With GGA-PBEsol, we obtain for Ti2CGe MAX phase (P63/mmc) a density of states N(E) averaged over approximately E_F ± 0.2 eV of 0.388 states/eV per atom. Calculations on Y2PdAuAl4 (Amm2, orthorhombic) with LAK yield a density of states N(E) averaged over approximately E_F ± 0.2 eV of 0.234 states/eV per atom. With BEEF-vdW, we obtain for Ta2Nb2CN (Imm2) a density of states N(E) averaged over approximately E_F ± 0.2 eV of 0.785 states/eV per atom. Calculations on NbMoN (P4/nmm, tetragonal) (-2% biaxial strain parallel to (001)) with DFT-LDA yield a density of states N(E) averaged over approximately E_F ± 0.2 eV of 0.277 states/eV per atom, an elastic strain energy of 23.10 meV atom⁻¹ and a direction-averaged in-plane stress σ_ip (positive for tension) of -15.56 GPa. With r²SCAN, we obtain for VPt (P21/m, monoclinic) a density of states N(E) averaged over approximately E_F ± 0.2 eV of 0.965 states/eV per atom and a Fermi velocity averaged over the Fermi surface of 3.271 10⁵ m/s. Calculations on La2CuAl3 (P3m1) with HSE yield a density of states N(E) averaged over approximately E_F ± 0.2 eV of 0.453 states/eV per atom. With optB86b-vdW, we obtain for PtSe (R-3m, rhombohedral) a density of states N(E) averaged over approximately E_F ± 0.2 eV of 0.549 states/eV per atom and a Fermi velocity averaged over the Fermi surface of 6.447 10⁵ m/s. With GGA-PBEsol, we obtain for Ta2VWN4 (P3m1, trigonal) (biaxially strained by -3.6% in the (0001) plane, cell otherwise fixed) a density of states N(E) averaged over approximately E_F ± 0.2 eV of 0.221 states/eV per atom, an elastic strain energy of 76.44 meV atom⁻¹ and a direction-averaged in-plane stress σ_ip (positive for tension) of -36.95 GPa. Calculations on TaNiSi (F-43m) (at 5 GPa) with HSE12s yield a density of states N(E) averaged over approximately E_F ± 0.2 eV of 0.496 states/eV per atom and a Fermi velocity averaged over the Fermi surface of 5.255 10⁵ m/s. Calculations on Sc5SiTe4 (I4/m, tetragonal) with vdW-DF3-opt1 yield a density of states N(E) averaged over approximately E_F ± 0.2 eV of 0.618 states/eV per atom. Calculations on MgZr3N4 (Pm-3m) with WC yield a density of states N(E) averaged over approximately E_F ± 0.2 eV of 0.176 states/eV per atom. With MS-PBEl, we obtain for Y2AgGe (Amm2) a density of states N(E) averaged over approximately E_F ± 0.2 eV of 0.651 states/eV per atom and a Fermi velocity averaged over the Fermi surface of 2.898 10⁵ m/s. Calculations on TiO (P-62m) (+3% biaxial strain in the (0001) plane) with HSE12 yield a density of states N(E) averaged over approximately E_F ± 0.2 eV of 0.066 states/eV per atom, an elastic strain energy of 26.94 meV atom⁻¹ and a direction-averaged in-plane stress σ_ip (positive for tension) of 13.84 GPa. With GGA-PBEsol, we obtain for AlB3As4 (R3m, rhombohedral) a density of states N(E) averaged over approximately E_F ± 0.2 eV of 0.086 states/eV per atom. Calculations on an AuCu2Sn4(0001) slab (R-3m, rhombohedral) (8.9-Å-thick slab) with r2SCAN+D3(BJ) yield a density of states N(E) averaged over approximately E_F ± 0.2 eV of 0.405 states/eV per atom. Calculations on MnFe2CoNi (Fmm2, orthorhombic) (+2% uniaxial strain parallel to [010]) with vdW-DF2 yield a density of states N(E) averaged over approximately E_F ± 0.2 eV of 1.250 states/eV per atom, an electron spin polarization in an energy window around E_F of -4.42 % and a maximum local spin moment of 2.099 Bohr magnetons. Calculations on V2Ni (P-3m1) with GGA-PBEsol yield a density of states N(E) averaged over approximately E_F ± 0.2 eV of 1.521 states/eV per atom, a C11 of 278.1 GPa, a C12 of 207.8 GPa, a C13 of 147.2 GPa, a C33 of 342.8 GPa and a C44 of 31.38 GPa. Calculations on Au2Sb (P63/mmc, hexagonal) with rVV10 yield a density of states N(E) averaged over approximately E_F ± 0.2 eV of 0.333 states/eV per atom. With mTASK, we obtain for SnReS4 (P3m1, trigonal) a density of states N(E) averaged over approximately E_F ± 0.2 eV of 0.241 states/eV per atom. With MVS, we obtain for ordered Ta1.5Nb0.5WAg (Pmm2, orthorhombic) (pressure: 12 GPa) a density of states N(E) averaged over approximately E_F ± 0.2 eV of 0.765 states/eV per atom. With GGA-PBEsol, we obtain for ZrTiN2 (P4/mmm) a density of states N(E) averaged over approximately E_F ± 0.2 eV of 0.410 states/eV per atom, a Fermi velocity averaged over the Fermi surface of 7.340 10⁵ m/s, a Drude ħω_p (rms average over x, y and z) of 7.834 eV, a Drude plasma frequency for light polarized in the basal plane of 7.808 eV, an ω_p ∥ c of 7.885 eV and an orientationally averaged ρλ figure of merit of 6.383 10⁻¹⁶ Ω m². Calculations on ZrNbF6 (Fm-3m, cubic) with mTASK (remark: doubtful: a missing or small moment may come from starting with too little spin, or none) yield a density of states N(E) averaged over approximately E_F ± 0.2 eV of 1.241 states/eV per atom. With GGA-PBEsol, we obtain for a (110) film of MnFe2PdNi2 (about 7 Å thick (on the ordered crystal's own axes), with Pt for the outermost Mn) a density of states N(E) averaged over approximately E_F ± 0.2 eV of 1.055 states/eV per atom, an electron spin polarization in an energy window around E_F of -55.05 % and a maximum local spin moment of 3.125 Bohr magnetons. Calculations on MgHf2N (R-3m, rhombohedral) (initially R-3m) with HSE yield a density of states N(E) averaged over approximately E_F ± 0.2 eV of 0.382 states/eV per atom and a Fermi velocity averaged over the Fermi surface of 5.273 10⁵ m/s.